* orthorhombic ZnCeRbTe3 in Cmcm: r²SCAN+rVV10 shifted to the HSE06 gap calculated absorption threshold measured from the band-gap energy 0.69 eV, direct optical absorption onset E_onset at 10 μm⁻¹ 3.47 eV, absorption coefficient at 589 nm from direct transitions 0.00 per μm, ideal PCE at 0.5 μm absorber thickness (direct transitions only) 5.1 %
* orthorhombic PdPt4Zr in Cmcm: EAM (force field) mean atomic volume 16.5 Å³ per atom
* triclinic C16H20F12O4 in P-1: r²SCAN+rVV10 convex hull distance ΔE_hull 273 meV/atom, cohesive energy per atom 4.47 eV/atom, theoretical density 1.79 g/cc
* tetragonal CaB4 in P4/mbm, (100) surface, Ca termination above B: DFT-r2SCAN surface formation energy 2.14 J m⁻²
* tetragonal Zr3ZnN4 in I4/mmm, in the unit cell of MgZr3N4: DFT-HSE06 calculated E_g 0.00 eV
* m-ZrO2, La_{Zr}–Sc_{Zr} pair: DFT-HSE06 E_bind for La_{Zr} (q = -1) + Sc_{Zr} (q = -1) ⇌ (La_{Zr}–Sc_{Zr}) (q = -2) (positive = bound) -0.10 eV
* tetragonal IrMn4Ti5 in P4/mmm: DFT-r2SCAN volume scaling exponent of the magnetic moment 5.02, bulk modulus B 129 GPa
* CsTl5Br6 in C2/m: r²SCAN+rVV10 Cs-site V_zz -1.95 ×10²¹ V/m², EFG asymmetry parameter η at the Cs site 0.18, magnitude of C_Q(Cs) 0.162 MHz, position of the highest-frequency peak in the cesium NQR spectrum 0.035 MHz
* tetragonal InCu2Ti2 in P4/mbm: DFT-r2SCAN enthalpy of formation -0.19 eV/atom
* monoclinic Sn4AsSeS2 in P2/m: r²SCAN+rVV10 reflectivity (450 nm) 63 %, reflectivity (550 nm) 64 %, reflectivity (633 nm) 62 %, reflectivity (650 nm) 61 %
* orthorhombic Zn3Sc2Ge in Pmm2: DFT-r2SCAN magnetization M 0.02 Bohr magnetons per atom
* triclinic PbBi6O20P4 in P-1, free carriers (electrons): r²SCAN with spin–orbit coupling thermoelectric power (TEP) at 600 K with doping of 1e+18 per cubic centimetre -681 uV/K, thermoelectric power (TEP) at 600 K with doping of 1e+19 per cubic centimetre -483 uV/K, thermoelectric power (TEP) at 600 K with doping of 1e+20 per cubic centimetre -286 uV/K, thermoelectric power (TEP) at 600 K with doping of 1e+21 per cubic centimetre -99 uV/K